r2SCAN run on Ca2Pt4P3 [No. 119] finished: D(EF) with spin-orbit interaction = 0.55 per eV per atom, cohesion energy calculated with SO coupling = 4.92 eV atom⁻¹
r2SCAN run on Pd2Te3 [No. 148] finished: D(EF) with spin-orbit interaction = 0.53 per eV per atom